Simulation summary

Crystal, Symmetry, Theory, Net magnetic moment [μB per formula unit]
LiCaAs, "Pnma, No. 62", r²SCAN+rVV10, 0.00